DFT results

Si2ON2 in Cmc21, Zn on Si's site
functional: r2SCAN with HSE06 band edges
unpaired-spin count for q = -1: 1
unpaired-spin count for q = -2: 0.00

SrCaP2 in P-62m, N on P's site, site 4h at 1/3 2/3 0.31
functional: r2SCAN+rVV10 with HSE06 band edges
remark: further charges may be stable
unpaired-spin count for q = +1: 1
unpaired-spin count for q = 0: 0.00